First-principles data

SrHgTe2 [C2/m]
functional: r2SCAN+rVV10
net magnetic moment: 0.00 μB per formula unit

Cu1 La1 Se2 [P2_1/c, monoclinic]
functional: r2SCAN+rVV10
total magnetic moment: 0.00 μB/formula unit

Ag1 Bi9 Li26 [P31m, trigonal]
functional: r2SCAN+rVV10
magnetic moment: 0.00 μB per formula unit

Bi1 N1 Sc4 Sn1 [Cmcm, orthorhombic]
functional: r2SCAN meta-GGA
net magnetic moment: 1.66 μB/formula unit

Np2Te5 [P42/nmc]
functional: DFT (PBEsol)
remark: doubtful: the k-mesh, or the interpolation on it, may be too coarse; another spin order may be lower
total magnetic moment: 6.42 μB per formula unit

Cs2 K1 O7 U2 [Cmcm, orthorhombic]
functional: r2SCAN+U
total magnetic moment: 1.00 μB per formula unit

Cu1 Pd5 Te8 [F-43m, cubic]
functional: r2SCAN meta-GGA
total magnetic moment: 0.00 μB per formula unit

cubic SrVO3 [Pm-3m, cubic]
functional: r2SCAN meta-GGA
remark: doubtful
net moment per formula unit: 1.00 μB

Ge1 Lu1 [Pnma, orthorhombic]
functional: r2SCAN meta-GGA
net magnetic moment: 0.00 μB/formula unit

Sr4LaMn5O15 [C2/m]
functional: PBE+U
remark: other calculations of this phase find no net moment
total magnetic moment: 16.0 μB/formula unit

Nb2 Pb4 Sb4 Ta1 V1 [I4mm, tetragonal]
functional: DFT (PBEsol)
remark: another spin order may be lower
total spin moment per formula unit: 1.37 μB

lithium niobate-type ZnGeO3
functional: r2SCAN meta-GGA
net magnetisation per formula unit: 0.00 μ_B

Br5 N1 Na2 O1 Ru1 [Pmn2_1, orthorhombic]
functional: r2SCAN+rVV10
net magnetic moment: 0.00 μB per formula unit

Bi1 Br1 O2 Sr1 [Cmcm, orthorhombic]
functional: vdW-DF3-opt2
total spin moment: 0.00 μB/formula unit

Co2 Pd1 [Immm, orthorhombic]
functional: DFT (PBE)
remark: another spin order may be lower
total magnetic moment per formula unit: 3.81 μB

At6 Ba1 Th1 [R-3, rhombohedral]
functional: r2SCAN meta-GGA
magnetic moment per formula unit: 0.00 μB